Simulation summary

compound & space group & functional & μ₀M_spin [T] \\
\hline
Ni5Co & C2/m, #12 & r2SCAN + spin-orbit coupling & 0.99 \\